DFT results

formula & symmetry & theory & result \\
\hline
AlB2 & P6/mmm & r²SCAN & volume of the unit cell (3 atoms) 25.37 Å³; volume per atom 8.458 Å³ \\
In₃B₂As₂Sb₃ & #8 & GGA-PBEsol & cell volume V (Z = 2) 491.0 Å³ \\
LuTaO4 & P-4m2 & GGA-PBE & unit cell volume (6 atoms) 68.89 Å³ \\
half-Heusler HfIrSb & F-43m & HSE & conventional cell volume (12 atoms) 248.3 Å³ \\
Fe₃Si & #223 & r²SCAN & volume of the unit cell 92.88 Å³; number of atoms in the cell 8 \\
Cd4Al6O13 & Iba2 & r²SCAN & unit cell volume 972.4 Å³; number of atoms in the cell 92 \\
Y₂BeC₂ & #139 & r²SCAN+rVV10 & cell volume V (Z = 2) 153.2 Å³ \\
C14 Laves phase ScRe₂ & - & r²SCAN+rVV10 & volume of the conventional unit cell 204.2 Å³; number of formula units Z 4 \\